Computed values

ensemble Monte Carlo (on r2SCAN's valleys corrected by HSE06) run on BeLiP [#129] finished: fall of the electrons' velocity between the field of its maximum and twice that field = 26 %, maximum drift velocity of electrons = 1.74 10⁷ cm/s, field at which electrons reach 90% of their maximum velocity = 84 kV/cm, electron mobility along the field by Monte Carlo = 400 cm²/(V s), field at the electrons' peak velocity = 120 kV/cm, mean energy of electrons at 100 kV/cm = 0.120 eV